Simulation summary

tetragonal Co8Ag (space group I4/mmm, no. 139) | PBEsol+DMFT | electronic heat capacity coefficient γ 156.87 mJ/(mol K²)
T′-phase La2CuO4, applied [001]–[110] shear of +3.6% | PBEsol+DMFT | electronic heat capacity coefficient γ 2.653 mJ/(mol K²)
tetragonal ScNbSi (space group P4/nmm, no. 129), (001)-oriented surface, 14.6 Å thin film | PBEsol+DMFT | electronic heat capacity coefficient γ 10.674 mJ/(mol K²)
MnAlSi (space group P4/nmm), (001) surface, 17.1 Å film | PBEsol+DMFT | electronic heat capacity coefficient γ 31.86 mJ/(mol K²)
Fe2Ir3Zn (space group P4/mmm) | PBEsol+DMFT | electronic heat capacity coefficient γ 41.226 mJ/(mol K²)
Ti4C2O (space group C2/m), (001) surface, 9.2 Å film | PBEsol+DMFT | electronic heat capacity coefficient γ 16.590 mJ/(mol K²)
orthorhombic Ti6CrCo5 (space group Cmmm, no. 65) | PBEsol+DMFT | electronic heat capacity coefficient γ 44.48 mJ/(mol K²)
hexagonal Fe3GeTe2 (space group P63/mmc, no. 194) | PBEsol+DMFT | electronic heat capacity coefficient γ 124.80 mJ/(mol K²)
tetragonal Ta5Fe (space group P4/mmm, no. 123) | PBEsol+DMFT | electronic heat capacity coefficient γ 15.258 mJ/(mol K²)
NiVO4 (space group C2/m), -1.5% uniaxial strain along [010] | PBEsol+DMFT | electronic heat capacity coefficient γ 21.774 mJ/(mol K²)
tetragonal Sc2Ti2ReAl3 (space group I-4m2, no. 119) | PBEsol+DMFT | electronic heat capacity coefficient γ 3.408 mJ/(mol K²)
Nb3Cu2AuZn6 (space group Cmmm) | PBEsol+DMFT | electronic heat capacity coefficient γ 11.21 mJ/(mol K²)
Ni5GaSe2 (space group I4/mmm) | PBEsol+DMFT | electronic heat capacity coefficient γ 14.584 mJ/(mol K²)
trigonal VHf2Pt2S10 (space group P-3m1, no. 164) | PBEsol+DMFT | electronic heat capacity coefficient γ 47.67 mJ/(mol K²)
tetragonal Co5Ir (space group P4/mmm, no. 123), -1% (001) biaxial strain | PBEsol+DMFT | electronic heat capacity coefficient γ 65.34 mJ/(mol K²)
α-Ti (space group P63/mmc) | PBEsol+DMFT | electronic heat capacity coefficient γ 2.660 mJ/(mol K²) [lab value: Sommerfeld coefficient = 3.5 mJ/(mol K²) (hex)]
Nb2Fe3Pt3 (space group Pmmm) | PBEsol+DMFT | electronic heat capacity coefficient γ 44.624 mJ/(mol K²)
triclinic RhCoNi2Ag2 (space group P1, no. 1) | PBEsol+DMFT | electronic heat capacity coefficient γ 108.60 mJ/(mol K²)
Co2Zn2Ga (space group P4/mbm), (100) surface, 11.8 Å film | PBEsol+DMFT | electronic heat capacity coefficient γ 17.250 mJ/(mol K²)
W2AlRh (space group Pmm2) | PBEsol+DMFT | electronic heat capacity coefficient γ 5.364 mJ/(mol K²)
tetragonal CaIrRuSi2 (space group I-4m2, no. 119) | PBEsol+DMFT | electronic heat capacity coefficient γ 6.505 mJ/(mol K²)
tetragonal YCoAl5 (space group P4/mmm, no. 123), under uniaxial strain of +1% in the [100] direction | PBEsol+DMFT | electronic heat capacity coefficient γ 4.718 mJ/(mol K²)
orthorhombic Zr2TaRh (space group Cmmm, no. 65) | PBEsol+DMFT | electronic heat capacity coefficient γ 8.604 mJ/(mol K²)
trigonal Co2Al3 (space group P-3m1, no. 164) | PBEsol+DMFT | electronic heat capacity coefficient γ 13.780 mJ/(mol K²)
tetragonal ordered Ni2Ge0.5Si0.5 (space group P4/mmm, no. 123) | PBEsol+DMFT | electronic heat capacity coefficient γ 3.024 mJ/(mol K²)
Mo3SSe3Te2 (space group P3m1) | PBEsol+DMFT | electronic heat capacity coefficient γ 6.435 mJ/(mol K²)
cubic NbVW2 (space group Fm-3m, no. 225) | PBEsol+DMFT | electronic heat capacity coefficient γ 6.940 mJ/(mol K²)
orthorhombic ScFeC2 (space group Amm2, no. 38), +1.6% (001) biaxial strain | PBEsol+DMFT | electronic heat capacity coefficient γ 14.104 mJ/(mol K²)
orthorhombic TiAlS3 (space group Pnma, no. 62) | PBEsol+DMFT | electronic heat capacity coefficient γ 29.640 mJ/(mol K²)
monoclinic Zr4RhPdP2 (space group Pm, no. 6) | PBEsol+DMFT | electronic heat capacity coefficient γ 13.024 mJ/(mol K²)
Ti5NbZn6 (space group Immm), (001) surface, 11.9 Å film | PBEsol+DMFT | electronic heat capacity coefficient γ 39.42 mJ/(mol K²)
marcasite-type RuN2 | PBEsol+DMFT | electronic heat capacity coefficient γ 3.897 mJ/(mol K²)